Crystal  Symmetry  Theory  Result
iridium (Ir)  -  vdW-DF  unit cell volume (4 atoms) 60.22 Å³
rhombohedral Cu6Si  R-3m, no. 166  r²SCAN+rVV10  unit cell volume (hexagonal axes) 240.4 Å³; number of formula units Z 3